DFT results

Within r²SCAN+rVV10, Ga3AsTe3 [Cm] is found to have an elastic modulus c11 of 94.3 GPa, an elastic modulus c12 of 12.9 GPa, an elastic modulus c13 of 22.2 GPa, an elastic modulus c22 of 94.7 GPa, an elastic modulus c23 of 25.3 GPa and an elastic modulus c33 of 78.5 GPa.

Within r²SCAN+U, perovskite InCrO₃ is found to have a shortest Cr–O bond length of 1.97 Å and a shortest In–O bond length of 2.14 Å.

orthorhombic GaHfN [Cccm] was studied in DFT (r2SCAN), where its mean atomic volume equals 14.6 Å3/atom.

monoclinic Ba₆Sc₂Ga₄O₁₅ [P2/c] was studied in DFT (r2SCAN), where its mean atomic volume equals 15.4 Å3/atom.

Im3̄m Ta(110) on F4̄3m HfPdSn(110) was studied in r²SCAN+rVV10, where its smallest cross-interface atomic separation equals 2.76 Å and its interface dipole (ID) equals 0.85 eV.

Electrons in zircon-type HoVO₄ was studied in hybrid DFT (HSE06), where its S (600 K, doping 1e+18 cm⁻³) equals -599 uV/K, its S (600 K, doping 1e+19 cm⁻³) equals -401 uV/K, its S (600 K, doping 1e+20 cm⁻³) equals -211 uV/K and its S (600 K, doping 1e+21 cm⁻³) equals -69 uV/K.

orthorhombic BaZnP₁₄ [Pnma] was studied in DFT (r2SCAN), where its V_zz(Ba) equals 6.48 ×10²¹ V/m², its asymmetry parameter η of the Ba EFG tensor equals 0.80, its Ba quadrupolar coupling magnitude equals 37.0 MHz, its highest nuclear quadrupole resonance frequency of barium equals 20.4 MHz, its V_zz(Zn) equals -2.87 ×10²¹ V/m² and its asymmetry parameter η of the Zn EFG tensor equals 0.16.

Within DFT (r2SCAN), tetragonal Zr₅Co₂Pt [I4/mcm] is found to have a mean atomic volume of 18.5 Å3/atom.

Within MACE-MPA-0 (machine-learned potential), cubic InZrCu₄ [F4̄3m] is found to have a lowest optical phonon frequency at Γ (imaginary shown as negative) of 82.49 cm⁻¹.

Within hybrid DFT (HSE06), the (100) surface of LiInS2 [Pna21] (6.9 Å film) is found to have a nearest-neighbor distance averaged over all atoms of 2.356 Å, a geometric slab thickness excluding atomic radii of 4.899 Å and a shortest interatomic distance of 2.298 Å.

The V_S defect in orthorhombic Cu₃NbSe₂S₂ [Cmm2] (in the growth that favours it most) was studied in r²SCAN with HSE06 band edges, where its defect formation energy at the valence band maximum (q = +2) equals 2.54 eV, its defect formation energy at the valence band maximum (q = +1) equals 2.26 eV, its defect formation energy at the valence band maximum (q = 0) equals 3.26 eV, its defect formation energy at the valence band maximum (q = -1) equals 5.29 eV and its defect formation energy at the valence band maximum (q = -2) equals 7.97 eV.

Within DFT (r2SCAN), hexagonal Sc₂Ni₄P₃ [P6̄2m] (remark: metallic, and in good metals electrons carry most of the heat) is found to have a Pugh's ratio B/G of 1.94, a v_l of 7.00 km s⁻¹, a shear wave velocity of 3.87 km s⁻¹, an average sound speed v_avg of 4.31 km s⁻¹, a Debye temp. of 547 K and a minimum lattice thermal conductivity of 1.5 W m-1 K-1.

monoclinic Sr₂In₃Sn [Cm] was studied in AM05, where its electronic DOS in a window of about ±0.2 eV centered on the Fermi energy equals 0.430 states/eV per atom.

orthorhombic Cs₂RbMgCl₅ [Immm] was studied in r²SCAN+rVV10, where its hole eff. mass (b direction) equals 0.95 m_e, its hole effective mass along the a axis equals 14 m_e and its hole effective mass along c equals 19 m_e.

Within DFT (r2SCAN), the (130) surface plane of orthorhombic Y₂AcSeS₃ [Cmcm] is found to have a surface energy per unit area of 0.64 J/m².

Within DFT (r2SCAN), monoclinic Ti₈TaBi₂ [C2/m] is found to have a DOS(E_F) (with SOC) of 0.62 per eV per atom.